First-principles data

At the r2SCAN+rVV10 level, CsYZnSe3 (Cmcm) (no spin) shows a density ρ of 4.90 g/cm3 and a cohesion energy of 4.15 eV per atom. In the lab, CsYZnSe3 (orthorhombic, Cmcm) shows a density of 4.864 g/cm³ (single crystal, 153 K, X-ray density).

According to the learned potential PET-MAD, at its own relaxed structure and not DFT's, AuBa2 (Fm-3m, #225) has a MLIP-optimized volume of 41.70 Å³/atom, a ΔEf (MLIP-only relaxation) of -0.591 eV per atom and an energy relative to competing phases after MLIP-only relaxation of 9 meV atom⁻¹.

At the r2SCAN+rVV10 level, BaAl4 (I4/mmm) shows a ΔHf of -0.28 eV per atom. In experiments on it, the formation enthalpy is -28 kcal/mol (298 K).

At the DFT-r2SCAN level, Li2PtO3 (lithium platinate) (C2/m, #12) shows a density ρ of 7.67 g/cm3, a formation energy with respect to competing phases of -78 meV atom⁻¹ and a cohesion energy of 4.39 eV per atom.

According to GFN1-xTB (tight binding), GaAlP2 (P-4m2) (+3.6% biaxial strain in the (110) plane) has a total energy per atom referenced to zero strain of 16.91 meV atom⁻¹ and a ⟨σ∥⟩ (tension positive) of 3.306 GPa.

According to PBE+D3, bayerite H3AlO3 (P21/c) (-2% biaxial strain in the (100) plane) has a CBM effective mass of 0.43 mₑ.

According to r2SCAN+U, TaFeCa2O6 (R3, #146) has an energy change from FM to the most stable non-FM ordering of -16 meV per magnetic atom.

At the DFT-r2SCAN level, Na2TiO3 (C2/m) (remark: without LO-TO splitting) shows a highest-frequency Γ mode without LO–TO splitting of 771 cm⁻¹.

At the DFT-HSE06 level, ScLuNa2O4 (P2/m, #10) shows a ΔHf of -2.91 eV per atom.

At the DFT-r2SCAN level, U2Si (C2/m, #12) shows a ΔHf of -0.32 eV per atom.

According to G0W0 from r2SCAN (with r2SCAN's spin-orbit coupling added), HfRb2Se3 (C2/c, #15) has a theoretical Eg,dir − Eg (G0W0+SOC) of 0.00 eV.

According to CHGNet 0.3.0 (machine-learned potential), InGaPSb (Pmm2) (-2.4% biaxial strain in the (001) plane) (remark: doubtful: it relaxed to a cell whose proportions differ from the given one's by over 8%) has a lowest optical-branch frequency at the BZ center (negative for an imaginary mode) of 41.92 cm⁻¹.

At the DFT-r2SCAN level, IrNiCo2Fe4 (P4/mmm, #123) shows a maximum on-site magnetic moment of 3.17 Bohr magnetons, a μ_0M_s of 2.15 T, an absolute DOS spin polarization at EF of 70 % and an energy change from FM to the most stable non-FM ordering of 180.5 meV per magnetic atom.

At the DFT-HSE06 level, Sr3Sc2O5Cl2 (Cmmm) shows a theoretical energy band gap of 5.36 eV.

At the DFT-PBE level, CaPd2Sb (Fm-3m) shows a density ρ of 7.93 g/cm3, a cohesion energy of 3.70 eV per atom and a density of states at the Fermi energy of 0.46 per eV per atom.

According to DFT-r2SCAN, Be4H3Cl5 (P2, #3) has a V/N of 16.8 Å³/atom.

According to DFT-PBEsol, Na2Te (sodium telluride) (Fm-3m, #225) (+1.6% uniaxial deformation along [110], cell otherwise fixed) has a total energy per atom referenced to zero strain of 0.687 meV atom⁻¹ and a stress along the uniaxial loading direction (positive for tension) of 0.569 GPa.

According to r2SCAN+rVV10, PtK2 (I4/mcm, #140) has a density ρ of 4.88 g/cm3, a cohesion energy of 2.62 eV per atom and a density of states at the Fermi energy of 0.43 per eV per atom.

According to RPBE, the (11-21) surface of HfOsP (P-62m) has a non-dissociative N2 adsorption energy with the RPBE functional of -0.36 eV.

At the r2SCAN+rVV10 level, LiHoS2 (R-3m) shows a ΔHf of -2.15 eV per atom.

According to r2SCAN+rVV10, HfTl2F6 (Fm-3m, #225) has a density ρ of 7.32 g/cm3 and a cohesion energy of 4.98 eV per atom.

At the rSCAN level, Ge3Si (P3m1) (-3% biaxial strain in the (0001) plane) shows a total energy per atom referenced to zero strain of 26.89 meV atom⁻¹ and a ⟨σ∥⟩ (tension positive) of -6.916 GPa.

According to DFT-r2SCAN, Nb2BN (R-3m, #166) has a ΔHf of -0.89 eV per atom.

At the DFT-r2SCAN level, TiRbF5 (Pmma, #51) shows a magnetic moment of 0.00 Bohr magnetons per atom.

At the MS2 level, TiSiC2 (P3m1) (+0.75% uniaxial strain along [11-20]) (remark: doubtful: the k-points may have missed a band edge, or a crossing of bands) shows a directionally averaged hole effective mass (harmonic mean) of 0.415 mₑ.

At the DFT-r2SCAN level, CoMnTi2 (Fm-3m, #225) shows a magnetic moment of 0.00 Bohr magnetons per atom.

According to DFT-r2SCAN, quadruple perovskite Mn4Cu3BiO12 has a density ρ of 6.99 g/cm3, a cohesion energy of 4.61 eV per atom and a density of states at the Fermi energy of 0.20 per eV per atom.

According to DFT-PBEsol, ZnKSb (P-6m2, #187) (+1.5% biaxial strain parallel to (0001)) has a total energy per atom referenced to zero strain of 4.598 meV atom⁻¹ and a ⟨σ∥⟩ (tension positive) of 1.609 GPa.

According to r2SCAN+rVV10, Li4CaEuPb2 (R-3m) has an elastic shear modulus of 27.3 GPa and a Young's modulus of 64 GPa.

According to DFT-PBEsol, Cu4Au3 (Imm2, #44) has a length of lattice vector a of 2.770 angstrom, a b of 3.474 angstrom, a unit cell dimension c of 20.14 angstrom, a density ρ of 14.49 g/cm3, a mean nearest-neighbor separation of 2.580 angstrom and a minimum first-shell coordination distance d_min of Cu of 2.465 angstrom.

According to DFT-r2SCAN, Pb2IrZr6 (P-62m, #189) has a formation energy with respect to competing phases of -5 meV atom⁻¹.

At the r2SCAN+rVV10 level, Rb2O2H(OH)·H2O (Pm) shows a magnetic moment of 0.00 Bohr magnetons per atom.